Cd₂SnSiAs₄ (I4̄, No. 82) by r²SCAN+rVV10 => rms displacement at 298 K (Cd, c) 0.133 Å, rms displacement at 298 K (Cd, perpendicular to c) 0.129 Å, rms displacement at 298 K (Sn, c) 0.099 Å, rms displacement at 298 K (Sn, perpendicular to c) 0.104 Å, rms displacement at 298 K (Si, c) 0.093 Å, rms displacement at 298 K (Si, perpendicular to c) 0.096 Å